DFT results

Cs4BaCa3F12 (space group Im-3m, no. 229) by DFT-HSE06 -> theoretical E_gap with SO coupling 8.56 eV
WMoIrPt (space group Pmmm, no. 47) by DFT-r2SCAN -> theoretical E_gap with SO coupling 0.00 eV
Zn0.633Sn0.367O (space group P63mc), random alloy by DFT-HSE06 (remark: The cell didn't keep the structure that is given, since its atoms moved up to 1.8 Å from their sites, the atoms of one kind of site moved 0.42 Å together and it was strained by 6%, so its values are those of a distorted form) -> theoretical E_gap with SO coupling 1.89 eV
LaIrAl6 (space group P4/mmm, no. 123) by DFT-r2SCAN -> theoretical E_gap with SO coupling 0.00 eV
Ba3PaO6 (space group R-3, no. 148) by DFT-r2SCAN -> theoretical E_gap with SO coupling 0.16 eV
Pt4Cu3Al (space group I4/mmm, no. 139) by DFT-r2SCAN -> theoretical E_gap with SO coupling 0.00 eV
Ca3U2PuN6 (space group C2/m, no. 12) by DFT-r2SCAN -> theoretical E_gap with SO coupling 0.00 eV
MgHfPt2Bi2 (space group I-42d) by DFT-HSE06 -> theoretical E_gap with SO coupling 0.00 eV
Au8InSb2 (space group P-1, no. 2) by DFT-r2SCAN -> theoretical E_gap with SO coupling 0.00 eV
Tb2PtAl6Si4 (space group R-3m) by DFT-r2SCAN (remark: 4f levels left out) -> theoretical E_gap with SO coupling 0.00 eV
HfAuZn (space group P-6m2, no. 187) by DFT-r2SCAN -> theoretical E_gap with SO coupling 0.00 eV
CrSbS2 (space group P21/m, no. 11) by DFT-r2SCAN -> theoretical E_gap with SO coupling 0.00 eV
KPu2SnBr8 (space group P2/m, no. 10) by r2SCAN+rVV10 -> theoretical E_gap with SO coupling 0.00 eV
Sr2IrGa3 (space group P63/mmc) by DFT-r2SCAN -> theoretical E_gap with SO coupling 0.00 eV
RbLiAmO3 (space group Cmcm) by DFT-r2SCAN -> theoretical E_gap with SO coupling 0.00 eV
ScPt7Ge2 (space group I4/mmm) by DFT-r2SCAN -> theoretical E_gap with SO coupling 0.00 eV